{"compound": "Pt(B) alloy at 550 K", "method": "r²SCAN", "solute segregation energy at the strongest trapping site [eV]": -1.16, "volume change per dissolved impurity atom [Å3]": 9.26}